## MnCu<sub>7</sub> (space group Fm-3m, no. 225)
r²SCAN with spin–orbit coupling results
magnetocrystalline anisotropy energy per unit volume: -0.17 MJ/m³
magnetocrystalline anisotropy energy: -0.098 meV per magnetic atom

## RhTaO<sub>4</sub> (space group Cmmm, no. 65)
r2SCAN results
total magnetic moment per atom: 0.00 μB/atom

## TeSe<sub>2</sub> (space group P2<sub>1</sub>, no. 4), holes
HSE06 with spin–orbit coupling results
maximum PF/τ at 300 K: 11 ×10¹⁰ W/(m K² s)
maximum PF/τ at 600 K: 29 ×10¹⁰ W/(m K² s)
maximum PF/τ at 900 K: 45 ×10¹⁰ W/(m K² s)

## TiTaNi<sub>5</sub>Pt (space group Pmm2, no. 25)
PET-OMat-S (machine-learned potential) results
min. optical phonon freq. at Γ (imag. as negative): 102.8 cm-1